Formula  Symmetry  Functional  Remark  Result
PdNi$_{2}$In  P4/mmm  DFT (r2SCAN)  another spin order may be lower  total magnetic moment 0.84 μB/formula unit
Y$_{5}$SnTe$_{4}$  I4/m  DFT (r2SCAN)  -  magnetic moment 0.00 μB per formula unit
Ba3AlO5  I4/mcm  DFT (r2SCAN)  -  M$_{tot}$ per f.u. 1.00 μB
Zn$_{5}$In$_{2}$Te$_{8}$  I$\bar{4}$m2  r²SCAN+rVV10  -  net moment 0.00 μB/formula unit
Rb$_{3}$AcPu$_{2}$O$_{9}$  P$\bar{3}$m1  DFT (r2SCAN)  -  total magnetic moment per formula unit 0.00 μB
BaCaHg$_{2}$  Fm$\bar{3}$m  DFT (r2SCAN)  -  magnetic moment 0.00 μB per formula unit
AgVP2S6  P2/c  r²SCAN+rVV10  -  net magnetic moment 0.00 μB/formula unit
Rb$_{3}$TaSe$_{4}$  Pmn2$_{1}$  r²SCAN+rVV10  -  total magnetic moment 0.00 μB/formula unit
PuRhIn  P-62m  mBEEF  not the ground state  total magnetic moment per formula unit 5.41 μB
Ga$_{2}$Cr$_{5}$S$_{8}$  C2/m  DFT (r2SCAN)  -  magnetic moment per formula unit 0.00 μB
SrCo$_{4}$In$_{6}$  Fmm2  DFT (r2SCAN)  -  total magnetic moment per formula unit 6.01 μB
Be$_{3}$ScN$_{3}$  P6$_{3}$/mmc  LAK  -  magnetic moment per formula unit 0.00 μB
HfTaV$_{4}$  F$\bar{4}$3m  DFT (r2SCAN)  -  magnetic moment 1.90 μB per formula unit
In$_{2}$Sb$_{2}$Te$_{5}$  P$\bar{3}$m1  r²SCAN+rVV10  -  total spin moment 0.00 μB per formula unit
K2RuF6  P-3m1, #164  DFT (LDA)  other calculations of this phase find no net moment  magnetic moment 2.00 μB/formula unit
SrGaSiH  P63mc  DFT (r2SCAN)  -  total spin moment 0.00 μB per formula unit
Sr15Ti16SnO48  Fmm2  hybrid DFT (HSE06)  -  magnetic moment 0.00 μB/formula unit
MnFeAs  P$\bar{6}$2m  DFT (r2SCAN)  the magnetic order is undecided  magnetic moment per formula unit 0.00 μB
Sr$_{3}$Tm$_{4}$O$_{9}$  R3  DFT (r2SCAN)  4f moments left out  magnetic moment per formula unit 0.00 μB
SrAg2Au  I4/mmm  r²SCAN-L  -  total magnetic moment per formula unit 0.00 μB
Y$_{4}$AsP$_{2}$  R$\bar{3}$m  r²SCAN+rVV10  -  total spin moment 0.00 μB per formula unit
K$_{3}$CoCl$_{5}$  Pnma  r²SCAN+U+rVV10  -  total spin moment 0.00 μB per formula unit
TaTi$_{2}$O$_{6}$  P$\bar{3}$1m  PBEsol+SOC  -  net moment per formula unit 0.58 μB
BaRhSeO$_{6}$  P312  optPBE-vdW  another spin order may be lower  total spin moment per formula unit 1.00 μB